| crystal | space group | method | result |
|---|---|---|---|
| CaScS<sub>2</sub> (calcium scandium sulfide) | R-3m | hybrid DFT (HSE06) | unit cell volume (hexagonal axes, 12 atoms) 237.5 Å³ |
| manganese orthovanadate (Mn<sub>3</sub>V<sub>2</sub>O<sub>8</sub>) | P-1 | DFT (r2SCAN) | unit cell volume 167.2 Å³; number of formula units Z 1; volume per atom 12.86 Å³ |
| magnesium boron nitride (Mg<sub>3</sub>BN<sub>3</sub>) | P6<sub>3</sub>/mmc | DFT (r2SCAN) | unit cell volume 173.2 Å³; number of formula units Z 2 |
| Ti-Mo compound Ti<sub>3</sub>Mo<sub>5</sub> | P-4m2 | PET-OMAD-S (machine-learned potential) | unit cell volume (8 atoms) 122.3 Å³ |
| Ra<sub>9</sub>Pd<sub>6</sub>O<sub>2</sub> (radium palladium oxide) | R-3 | DFT (r2SCAN) | unit cell volume (hexagonal axes, 51 atoms) 1704 Å³ |
| Ta-Pt compound Ta<sub>4</sub>Pt | R-3m | DFT (r2SCAN) | unit cell volume (hexagonal axes) 259.9 Å³; number of atoms in the cell 15; volume per atom 17.33 Å³ |
| Gd<sub>2</sub>MgZrO<sub>6</sub> (gadolinium magnesium zirconium oxide) | R3 | hybrid DFT (HSE06) | unit cell volume (hexagonal axes) 389.4 Å³; number of formula units Z 3; volume per atom 12.98 Å³ |
| Na<sub>2</sub>NiRuAs<sub>2</sub> (sodium nickel ruthenium arsenide) | P2<sub>1</sub>/m | DFT (r2SCAN) | unit cell volume 219.0 Å³; number of atoms in the cell 12; volume per atom 18.25 Å³ |
| Co-Pt compound Co<sub>3</sub>Pt | P-6m2 | r2SCAN+rVV10 | unit cell volume 48.46 Å³; number of atoms in the cell 4 |
| Cd<sub>2</sub>HgS<sub>3</sub> (cadmium mercury sulfide) | I-4m2 | PET-MAD-S 1.6 (machine-learned potential) | unit cell volume 307.8 Å³; number of atoms in the cell 12 |
| CaPu<sub>2</sub>I<sub>6</sub> (calcium plutonium iodide) | C2/m | r2SCAN+rVV10 | unit cell volume 730.4 Å³; number of formula units Z 2; volume per atom 40.58 Å³ |
| orthorhombic beryllium silicon nitride | Pna2<sub>1</sub> | DFT (r2SCAN) | unit cell volume 133.4 Å³; number of atoms in the cell 16; volume per atom 8.340 Å³ |
| Ti<sub>2</sub>SiGe | Pmmm | DFT (PBE) | unit cell volume 61.84 Å³; number of atoms in the cell 4 |
| CdBe<sub>3</sub>SeTe<sub>3</sub> | Amm2 | PET-OMat-S+D3(BJ) (machine-learned potential) | unit cell volume (16 atoms) 374.1 Å³ |
| Ti-Au-Ag compound TiAuAg<sub>2</sub> | P4/mmm | DFT (PBEsol) | unit cell volume 66.95 Å³; number of atoms in the cell 4 |
| Mg-Zr-In compound Mg<sub>2</sub>ZrIn | P4/mmm | optB88-vdW | unit cell volume (4 atoms) 92.68 Å³ |